First-principles data

At the LDA (VWN) level, Co9ZnGa2 [No. 123] (on the lattice of Cu9ZnGa2) shows a DOS near EF (about ±0.4 eV) of 1.536 states/eV per atom, a DOS spin polarization near EF of -78.06 % and a highest spin magnetic moment among all atomic sites of 1.583 Bohr magnetons.

According to DFT (PBEsol), Ir_Ru in Ca2La2Ru [No. 10] (1 in 6) has a DOS near EF (about ±0.4 eV) of 0.967 states/eV per atom.

According to HISS, V_Ni× (next to 1 Ni and 11 Pt) in Pt13Ni3 [No. 38] (32-atom cell) (remark: doubtful: the run may have ended in a false, metastable or unconverged electronic or spin state) has a DOS near EF (about ±0.4 eV) of 0.500 states/eV per atom, a DOS spin polarization near EF of -17.57 %, a total magnetization of the cell of 17.06 Bohr magnetons and a highest spin magnetic moment among all atomic sites of 1.547 Bohr magnetons.

At the r2SCAN meta-GGA level, Y_Gd in Heusler GdPd2In (1 in 8) shows a DOS near EF (about ±0.4 eV) of 0.533 states/eV per atom, a DOS spin polarization near EF of 1.90 %, a total magnetization of the cell of 50.99 Bohr magnetons and a highest spin magnetic moment among all atomic sites of 7.110 Bohr magnetons.

At the DFT-LDA level, NpSi2 [No. 15] (+1.2% uniaxial strain along [010]) shows a DOS near EF (about ±0.4 eV) of 1.940 states/eV per atom and a highest spin magnetic moment among all atomic sites of 3.271 Bohr magnetons.

According to HSE06 hybrid DFT, LaYAuSi3 [No. 69] has a DOS near EF (about ±0.4 eV) of 0.275 states/eV per atom.

At the DFT (PBEsol) level, SnHg2Zn3Te6 [No. 5] shows a DOS near EF (about ±0.4 eV) of 0.337 states/eV per atom.

According to AM05, Cr_Sn in IrSn2 [No. 225] (1 in 16) has a DOS near EF (about ±0.4 eV) of 0.466 states/eV per atom, a DOS spin polarization near EF of 5.75 %, a total magnetization of the cell of 2.453 Bohr magnetons and a highest spin magnetic moment among all atomic sites of 2.949 Bohr magnetons.

According to DFT-LDA, Hg_In (next to 2 Ir) in BaIrIn4 [No. 51] (1 in 16) has a DOS near EF (about ±0.4 eV) of 0.434 states/eV per atom.

At the HSE06 hybrid DFT level, Sc5N4 [No. 166] shows a DOS near EF (about ±0.4 eV) of 0.308 states/eV per atom.

At the HSE06 hybrid DFT level, LuYBi2 [No. 12] shows a DOS near EF (about ±0.4 eV) of 0.105 states/eV per atom.

At the r2SCAN+rVV10 level, La2Cr2CSi2 [No. 139] shows a DOS near EF (about ±0.4 eV) of 0.765 states/eV per atom.

At the r2SCAN meta-GGA level, Ti3ZrBi2P2 [P-6m2] (at 2.5 GPa) shows a DOS near EF (about ±0.4 eV) of 0.469 states/eV per atom.

At the BEEF-vdW level, Cr3Si-type Nb3Al shows a DOS near EF (about ±0.4 eV) of 1.289 states/eV per atom.

At the BEEF-vdW level, La4RuZn2 [No. 12] shows a DOS near EF (about ±0.4 eV) of 0.954 states/eV per atom.

According to r2SCAN+D3(BJ), BaLaGeSn [No. 38] has a DOS near EF (about ±0.4 eV) of 0.725 states/eV per atom.

According to SOGGA, Al_Mo in D019 MoCo3 [No. 194] (25% Al) has a DOS near EF (about ±0.4 eV) of 1.112 states/eV per atom, a total magnetization of the cell of 0.000 Bohr magnetons and a highest spin magnetic moment among all atomic sites of 0.000 Bohr magnetons.

According to HSEsol, Zr2Mo [No. 69] has a DOS near EF (about ±0.4 eV) of 1.074 states/eV per atom.

According to r2SCAN+SOC, InBi [No. 187] (remark: doubtful: the cells may differ in a second way, such as a distortion that only some of them made, so their differences needn't come from the stated change) has a DOS near EF (about ±0.4 eV) of 0.485 states/eV per atom.

At the r2SCAN meta-GGA level, La8W2Te4SeS [No. 12] (on the lattice of La8Sb2Te4SeS) shows a DOS near EF (about ±0.4 eV) of 0.714 states/eV per atom, an arithmetic mean of the Voigt and Reuss shear moduli of 25.01 GPa, an E_VRH of 64.11 GPa, a ν_VRH of 0.282, a longitudinal wave velocity of the polycrystalline aggregate of 3.515 km s⁻¹ and a speed of sound (shear waves, polycrystal) of 1.937 km s⁻¹.

At the r2SCAN+D3(BJ) level, O_i× in Ba3Sr2Ca [No. 65] (24-atom cell) shows a DOS near EF (about ±0.4 eV) of 1.354 states/eV per atom.

According to rev-vdW-DF2, InGa2Se4 [No. 6] (on the lattice of InGa2S4) has a DOS near EF (about ±0.4 eV) of 0.184 states/eV per atom.

At the DFT-LDA level, VHfNbC3 [No. 156] shows a DOS near EF (about ±0.4 eV) of 0.350 states/eV per atom.

At the DFT (PBEsol) level, HfTi4NbN6 [P4mm] shows a DOS near EF (about ±0.4 eV) of 0.409 states/eV per atom.